With r2SCAN, we obtain for TiW3B4 (space group Pmm2) an energy above the convex hull of 10 meV per atom, an energy of cohesion of 7.27 eV atom⁻¹, a density of states at the Fermi energy of 0.34 per eV per atom, an unrenormalised electronic heat capacity coefficient of 6.48 mJ/(mol K²), a volumetric mass density of 12.97 g/cc and a spin-orbit-corrected formation energy per atom of -0.585 eV atom⁻¹.
Calculations on Li3Ag2F4 (space group R-3m) with r2SCAN, harmonic, at constant volume yield a constant-volume heat capacity at 298 K (r2SCAN, harmonic approximation) of 194.4 J/(mol K).
Calculations on Ti2VO5 (space group C2/c) with r2SCAN+U yield an isochoric molar heat capacity at 50 K of 11.2 J/(mol K), an isochoric molar heat capacity at 100 K of 47.2 J/(mol K), an isochoric molar heat capacity at 200 K of 113.6 J/(mol K), an isochoric molar heat capacity at 298 K of 149.6 J/(mol K), an isochoric molar heat capacity at 600 K of 184.0 J/(mol K) and an isochoric molar heat capacity at 1000 K of 193.6 J/(mol K).
Calculations on amorphous In69Ga21Al10 oxide with r2SCAN+rVV10 (remark: a learned potential made the glass) yield a S_vib at T = 300 K of 2.56 k_B per atom and a zero-point energy of 65.2 meV per atom.
With r2SCAN, we obtain for Ba₃ZnGa₂ (space group Cmmm, No. 65) an energy above the convex hull of 103 meV per atom, an energy of cohesion of 2.50 eV atom⁻¹, a density of states at the Fermi energy of 0.76 per eV per atom, an unrenormalised electronic heat capacity coefficient of 10.68 mJ/(mol K²) and a volumetric mass density of 5.04 g/cc.
Calculations on WRh₅ (space group Cmmm, No. 65) with r2SCAN yield an energy above the convex hull of 0.0 meV per atom, an energy of cohesion of 6.06 eV atom⁻¹, a density of states at the Fermi energy of 0.71 per eV per atom, an unrenormalised electronic heat capacity coefficient of 10.02 mJ/(mol K²), a volumetric mass density of 13.8 g/cc and a spin-orbit-corrected formation energy per atom of -0.196 eV atom⁻¹.
With r2SCAN, we obtain for Sn-doped AgIn₂ (Sn on 2/16 In sites) a volume change on formation from the elements of -3.72 %, a Δ_fH of -0.0343 eV/atom and an energy above competing phases of 0.0067 eV/atom.
With r2SCAN, we obtain for Ag₂GaGeS₄ (space group I4̄, No. 82) an energy above the convex hull of 112 meV per atom, an energy of cohesion of 3.39 eV atom⁻¹, a density of states at the Fermi energy of 0.26 per eV per atom, an unrenormalised electronic heat capacity coefficient of 4.88 mJ/(mol K²) and a volumetric mass density of 4.47 g/cc.
Calculations on Zr₂CP (space group R3̄m, No. 166) with r2SCAN yield an energy above the convex hull of 51 meV per atom, an energy of cohesion of 6.82 eV atom⁻¹, a density of states at the Fermi energy of 0.32 per eV per atom, an unrenormalised electronic heat capacity coefficient of 3.04 mJ/(mol K²) and a volumetric mass density of 5.96 g/cc.
Calculations on Fr₂PdCl₅ (space group P4/mmm, No. 123) with r2SCAN+rVV10 yield an isochoric molar heat capacity at 50 K of 88.0 J/(mol K), an isochoric molar heat capacity at 100 K of 142.4 J/(mol K), an isochoric molar heat capacity at 200 K of 180.0 J/(mol K), an isochoric molar heat capacity at 298 K of 189.6 J/(mol K), an isochoric molar heat capacity at 600 K of 196.8 J/(mol K) and an isochoric molar heat capacity at 1000 K of 198.4 J/(mol K).
Calculations on Sc₄AuSnC₂ (space group P6̄m2, No. 187) with r2SCAN yield an energy above the convex hull of 58 meV per atom, an energy of cohesion of 5.50 eV atom⁻¹, a density of states at the Fermi energy of 0.33 per eV per atom, an unrenormalised electronic heat capacity coefficient of 6.16 mJ/(mol K²), a volumetric mass density of 6.16 g/cc and a spin-orbit-corrected formation energy per atom of -0.749 eV atom⁻¹.
With PBEsol+DMFT, we obtain for TiTa₂SiC₄ (space group R3m, No. 160) a Sommerfeld parameter γ of 4.328 mJ/(mol K²).
Calculations on Co2AgSb4 (space group R-3m) with PBEsol+DMFT yield a Sommerfeld parameter γ of 8.351 mJ/(mol K²).
Calculations on LuSn₂ (space group Cmcm, No. 63) with r2SCAN yield an energy above the convex hull of 0.0 meV per atom, an energy of cohesion of 4.12 eV atom⁻¹, a density of states at the Fermi energy of 0.37 per eV per atom, an unrenormalised electronic heat capacity coefficient of 2.64 mJ/(mol K²), a volumetric mass density of 9.13 g/cc and a spin-orbit-corrected formation energy per atom of -0.506 eV atom⁻¹.
With r2SCAN+rVV10, we obtain for Th₂AmAs₃ (space group Immm, No. 71) an energy above the convex hull of 0.0 meV per atom, an energy of cohesion of 5.69 eV atom⁻¹, a density of states at the Fermi energy of 0.39 per eV per atom, an unrenormalised electronic heat capacity coefficient of 5.46 mJ/(mol K²), a volumetric mass density of 9.57 g/cc and a spin-orbit-corrected formation energy per atom of -1.604 eV atom⁻¹.
Calculations on Ca₂CoPt₃ (space group C2/m, No. 12) with PBEsol+DMFT yield a Sommerfeld parameter γ of 11.850 mJ/(mol K²).